Computed values

Compound, Space group, Theory, Result
manganese rhodium sulfide (Mn2RhS6), C2/m, r2SCAN+rVV10, logarithmic volume derivative of the magnetic moment 0.65; bulk modulus (K) 37.8 GPa
intermetallic Fe2PdAl3, P4/mmm, r2SCAN, logarithmic volume derivative of the magnetic moment 2.77; bulk modulus (K) 126 GPa
tantalum manganese iron boride (Ta2MnFe5B2), P4/mbm, r2SCAN, logarithmic volume derivative of the magnetic moment 4.05; bulk modulus (K) 199 GPa
intermetallic FeRh6Pt, P4/mmm, r2SCAN, logarithmic volume derivative of the magnetic moment 0.50; bulk modulus (K) 261 GPa
silver manganese selenide (Ag3MnSe4), I-42m, r2SCAN+rVV10, logarithmic volume derivative of the magnetic moment 1.13; bulk modulus (K) 54.9 GPa
intermetallic Sc3FeAg, P21/m, r2SCAN, logarithmic volume derivative of the magnetic moment 0.85; bulk modulus (K) 71.4 GPa
tantalum cobalt boride (TaCoB), Pmmn, r2SCAN, logarithmic volume derivative of the magnetic moment 2.86; bulk modulus (K) 283 GPa
europium iridium oxide (Eu3IrO7), Cmcm, r2SCAN, logarithmic volume derivative of the magnetic moment 0.16; bulk modulus (K) 117 GPa
intermetallic Ba3Al2, Cmmm, r2SCAN, logarithmic volume derivative of the magnetic moment 0.74; bulk modulus (K) 17.6 GPa
intermetallic NbCrMnGa, F-43m, r2SCAN, logarithmic volume derivative of the magnetic moment 1.01; bulk modulus (K) 176 GPa
Ba5Zn2Sn, I4/mcm, r2SCAN, logarithmic volume derivative of the magnetic moment 0.27
intermetallic Co2PtAl3, P4/mmm, r2SCAN, logarithmic volume derivative of the magnetic moment 1.87; bulk modulus (K) 184 GPa
intermetallic Y4RhIn3, P4/mmm, r2SCAN, logarithmic volume derivative of the magnetic moment 0.80; bulk modulus (K) 69.8 GPa
vanadium chromium germanide (VCrGe), Pnma, r2SCAN, logarithmic volume derivative of the magnetic moment 1.77; bulk modulus (K) 104 GPa
zinc manganese fluoride (Zn3MnF8), Cm, r2SCAN+U, logarithmic volume derivative of the magnetic moment 0.01; bulk modulus (K) 63.8 GPa
calcium lanthanum nickel oxide (CaLaNiO4), I4mm, r2SCAN+U, logarithmic volume derivative of the magnetic moment 1.39; bulk modulus (K) 154 GPa